## ordered Na₂Se₂.₅S₀.₅ (Cm)
r2SCAN results
cell volume: 486.1 Å³
number of atoms in the cell: 20
volume per atom: 24.31 Å³

## Rb₂NaCaF₆ (Fm3̄m)
PBEsol results
cell volume (40 atoms): 695.8 Å³

## Cs₂KIrH₆ (Fm3̄m)
HSE06 results
cell volume: 696.8 Å³
number of atoms in the cell: 40

## BaBi₃ (C2/m)
r2SCAN results
cell volume: 612.8 Å³
number of atoms in the cell: 16

## Rh₂AgAu₃Zn₆ (I4mm)
HSE03 results
cell volume (Z = 2): 363.0 Å³
volume per atom: 15.12 Å³

## CaRhAs₂ (P4/nmm)
r2SCAN results
cell volume: 160.8 Å³
number of formula units Z: 2

## Mg₂Cd₄SeTe₅ (P3m1)
r2SCAN results
cell volume: 403.0 Å³
number of formula units Z: 1
volume per atom: 33.58 Å³

## Na₂La₂Ag(BO₃)₃ (Ima2)
r2SCAN results
cell volume: 862.2 Å³
number of formula units Z: 4

## Ga₂AlB₂As₅ (P1)
PBEsol results
cell volume (Z = 2): 376.5 Å³

## LaPt (P6₃/mmc)
r2SCAN results
cell volume (Z = 2): 106.4 Å³
volume per atom: 26.61 Å³

## BaPt₂Ge (P6₃/mmc)
SevenNet-l3i5 (machine-learned potential) results
cell volume (Z = 2): 195.8 Å³

## TiV2C2 (P-3m1)
r2SCAN results
cell volume: 53.65 Å³
number of formula units Z: 1

## SrCaZnAsP (Cmc2₁)
r2SCAN results
cell volume: 481.2 Å³
number of atoms in the cell: 20

## Ba₂GaO₃ (Cmc2₁)
r2SCAN results
cell volume: 1866 Å³
number of formula units Z: 16
volume per atom: 19.44 Å³

## Ag₂In (P6₃/mmc)
r2SCAN results
cell volume: 114.6 Å³
number of atoms in the cell: 6

## CoMn (Pm3̄m)
MEAM (force field) results
cell volume (Z = 1): 22.77 Å³

## ordered AlAs₀.₅Sb₀.₅ (P3m1)
PET-MAD-S 1.6 (machine-learned potential) results
cell volume: 104.8 Å³
number of atoms in the cell: 4

## wurtzite zinc(II) sulfide
LDA results
cell volume (4 atoms): 75.87 Å³

## TaNiPt (C2/m)
CHGNet 0.3.0 (machine-learned potential) results
cell volume (24 atoms): 356.0 Å³

## NaBaBi (F4̄3m)
PBEsol+D3(BJ) results
cell volume (12 atoms): 476.9 Å³

## Nb₄Ni₁₄TlSb₂ (I4/mmm)
r2SCAN results
cell volume: 607.7 Å³
number of atoms in the cell: 42

## Rh2Ga2Ge (P-3m1)
MACE-MPA-0 (machine-learned potential) results
cell volume (Z = 1): 80.32 Å³

## Cd4SeS3 (P-43m)
r2SCAN results
cell volume: 209.7 Å³
number of formula units Z: 1

## Ni₄Co₄Si₃Ge (Pm)
PET-OMat-S (machine-learned potential) results
cell volume: 132.3 Å³
number of formula units Z: 1